| formula | space group | functional | remark | result |
|---|---|---|---|---|
| NaCuHgSnSSe3 | P1 | PBEsol0 | - | unit cell volume 205.1 Å³; number of formula units Z 1; volume per atom 25.64 Å³ |
| Ti3Os2C2 | R-3m | r2SCAN | - | unit cell volume (hexagonal axes, Z = 3) 256.8 Å³ |
| InTiCN | R3m | PBE | - | conventional cell volume (hexagonal axes) 141.0 Å³; number of atoms in the cell 12 |
| Ag2Se | P212121 | PET-OMAD-S+D3(BJ) (machine-learned potential) | doubtful: it relaxed to a cell whose proportions differ from the given one's by over 8% | unit cell volume (12 atoms) 216.2 Å³ |